We ran B3LYP on C15 GdRh2 and found that its Gd spin moment is 7.08 μB.